{"compound": "Zn5AlSeTe5", "space_group": "Aem2", "system": "middle pair", "method": "r²SCAN+D4", "remark": "doubtful", "E_int of the pair (< 0 for attraction) [eV]": 0.047}
{"compound": "Ni2Zr6Si5Ge", "space_group": "P1", "system": "middle pair", "method": "GGA-PBEsol", "remark": "doubtful: the reference from which the result counts may be unsound", "E_int of the pair (< 0 for attraction) [eV]": 0.118}